{"formula": "Y2Ni2BiSb", "sg": "R3m", "xc": "PET-OMat-S (machine-learned potential)", "unit cell volume (hexagonal axes, Z = 3) [Å³]": 396.9}
{"formula": "KLiMnAs2O6", "sg": "#4", "xc": "r2SCANh", "unit cell volume [Å³]": 352.2, "number of formula units Z": 2}
{"formula": "Hf4TiNbN6", "sg": "#156", "xc": "DFT (PBEsol)", "unit cell volume (Z = 1) [Å³]": 130.5, "volume per atom [Å³]": 10.87}
{"formula": "TaW5Mo", "sg": "#42", "xc": "r2SCAN meta-GGA", "unit cell volume (Z = 4) [Å³]": 451.2}